## MgV2O6 (Amm2)
DFT-r2SCAN results
cell volume V (18 atoms): 266.7 Å³

## MgZn2Te3 (P3m1)
DFT-PBEsol results
cell volume V (Z = 1): 177.8 Å³

## BaCaS2 (R-3m)
DFT-r2SCAN results
cell volume V (hexagonal axes): 334.3 Å³
number of formula units Z: 3
volume per atom: 27.86 Å³

## SiS2-type BeBr2
PBE+D3 results
cell volume V: 317.4 Å³
number of atoms in the cell: 12

## CuPO2 (I-42d)
DFT-r2SCAN results
cell volume V (Z = 4): 185.2 Å³

## Pt (Fm-3m)
DFT-r2SCAN results
cell volume V: 61.16 Å³
number of atoms in the cell: 4

## WTaS2Se2 (P3m1)
rev-vdW-DF2 results
cell volume V: 119.6 Å³
number of formula units Z: 1

## Pt2Pd (P-3m1)
SevenNet-l3i5 (machine-learned potential) results
cell volume V (Z = 1): 46.85 Å³
volume per atom: 15.62 Å³

## ordered LiTa0.5Nb0.5O3 (C2/c)
DFT-PBEsol results
cell volume V: 477.1 Å³
number of atoms in the cell: 40

## BaPbAl4O8 (Imm2)
DFT-HSE06 results
cell volume V: 394.0 Å³
number of formula units Z: 2

## CuSiAsS (P3m1)
DFT-HSE06 results
cell volume V (Z = 1): 77.36 Å³

## BaMg2P2 (I4/mmm)
DFT-r2SCAN results
cell volume V: 240.4 Å³
number of formula units Z: 2
volume per atom: 24.04 Å³

## CdHfO3 (R3c)
DFT-r2SCAN results
cell volume V (hexagonal axes): 383.1 Å³
number of atoms in the cell: 30
volume per atom: 12.77 Å³

## ordered Mg0.25Cd0.75Se0.25Te0.75 (Cm)
MACE-MPA-0+D3(BJ) (machine-learned potential) results
cell volume V (16 atoms): 528.7 Å³

## La2Au3Zn4Sn (P-4m2)
DFT-r2SCAN results
cell volume V (Z = 1): 211.3 Å³

## Si4BC4P (R3m)
DFT-r2SCAN results
cell volume V (hexagonal axes): 320.4 Å³
number of atoms in the cell: 30
volume per atom: 10.68 Å³